Simulation summary

We ran PBE on ThTc (Cmcm) and found that its unit cell volume (Z = 4) is 185.5 Å³.
We ran r2SCAN on Th3Ni3Sb4 (I-43d) and found that its unit cell volume is 889.2 Å³, its number of formula units Z is 4 and its volume per atom is 22.23 Å³.
When Hf3TiBi2P2 (P3m1) is calculated with r2SCAN, the unit cell volume is 165.2 Å³ and the number of formula units Z is 1.
When L12 Cu3Al is calculated with r2SCAN, the volume of the unit cell (4 atoms) is 48.28 Å³.
When TaAu5 (Cmmm) is calculated with r2SCAN, the volume of the conventional unit cell is 210.7 Å³ and the number of atoms in the cell is 12.
When SrPt2GeSi (P4/nmm) is calculated with r2SCAN, the volume of the unit cell (Z = 2) is 190.2 Å³.
When HoTlS2 (R-3m) is calculated with PBEsol (remark: not the ground state), the cell volume V (hexagonal axes, Z = 3) is 296.9 Å³.
We ran HSE06 on SbAs (R3m) and found that its cell volume (hexagonal axes, 6 atoms) is 155.2 Å³.
We ran r2SCAN+rVV10 on Ge3Sc2Se3Te3 (R3m) and found that its cell volume V (hexagonal axes) is 881.8 Å³, its number of atoms in the cell is 33 and its volume per atom is 26.72 Å³.
We ran MACE-MPA-0 (machine-learned potential) on Cu3In2 (P-3m1) and found that its unit cell volume (Z = 1) is 86.59 Å³ and its volume per atom is 17.32 Å³.
When Nd2TiO2Se3 (C2221) is calculated with r2SCANh, the volume of the conventional unit cell (Z = 4) is 678.4 Å³.
We ran r2SCAN on lonsdaleite (carbon) (P6_3/mmc) and found that its unit cell volume (4 atoms) is 22.62 Å³.
We ran PET-MAD-S 1.6 (machine-learned potential) on Ti6AlGa2N3 (C2/m) and found that its unit-cell volume (24 atoms) is 312.6 Å³.
We ran r2SCAN on Nd2Sc2SnSiO (C2/m) and found that its cell volume V is 617.4 Å³, its number of atoms in the cell is 28 and its volume per atom is 22.05 Å³.
We ran r2SCAN+rVV10 on KCrTe3 (Cmcm) and found that its cell volume V is 620.8 Å³ and its number of formula units Z is 4.
When Ba2LaTaO6 (P21/c) is calculated with PBEsol, the volume of the conventional unit cell (Z = 2) is 316.9 Å³ and the volume per atom is 15.85 Å³.
We ran r2SCAN on GdLuO3 (R3c) and found that its volume of the conventional unit cell (hexagonal axes) is 429.9 Å³, its number of formula units Z is 6 and its volume per atom is 14.33 Å³.
When Cs5RbCl6 (P-3m1) is calculated with SevenNet-0 (machine-learned potential), the conventional cell volume (Z = 1) is 508.6 Å³.
When SrMgLa2 (Fm-3m) is calculated with PBEsol, the unit cell volume is 555.6 Å³ and the number of atoms in the cell is 16.
When holmium oxybromide (P4/nmm) is calculated with r2SCAN+D4, the unit cell volume (6 atoms) is 120.9 Å³.
We ran PBEsol on HfCo2Cu (P3m1) and found that its unit cell volume is 53.40 Å³ and its number of atoms in the cell is 4.
When Zn5S4Se (I-4m2) is calculated with PET-MAD-S 1.6 (machine-learned potential), the unit cell volume is 403.7 Å³, the number of atoms in the cell is 20 and the volume per atom is 20.19 Å³.
We ran PBEsol on Cd3HgS3Te (Pmm2) and found that its cell volume V (8 atoms) is 215.8 Å³.
We ran PBEsol on Hf6Mo3TlIn2 (Cmmm) and found that its unit cell volume (Z = 2) is 468.9 Å³.
When Cr3Si-type Nb3Pt is calculated with HSE06, the unit cell volume (8 atoms) is 136.8 Å³.
When Cd8SSe2Te5 (Pmm2) is calculated with PBEsol, the unit cell volume is 502.0 Å³, the number of formula units Z is 1 and the volume per atom is 31.38 Å³.
When rhodium dioxide (Pa-3) is calculated with r2SCAN, the volume of the conventional unit cell (Z = 4) is 113.5 Å³.
We ran PET-MAD-S 1.6 (machine-learned potential) on Ir3S8 (R-3) and found that its unit cell volume (hexagonal axes, 33 atoms) is 553.0 Å³.
We ran HSEsol on Ti2CrMo3 (R-3m) and found that its cell volume (hexagonal axes, Z = 3) is 275.9 Å³ and its volume per atom is 15.33 Å³.
We ran PET-OMat-S (machine-learned potential) on Cu8Ag (I4/mmm) and found that its unit cell volume (Z = 2) is 224.6 Å³ and its volume per atom is 12.48 Å³.
We ran MACE-MPA-0 (machine-learned potential) on CdCu2O3 (P2/m) and found that its volume of the conventional unit cell (Z = 1) is 72.43 Å³ and its volume per atom is 12.07 Å³.
We ran TM on SnTiGe2Te2 (P4mm) and found that its volume of the unit cell is 129.8 Å³ and its number of atoms in the cell is 6.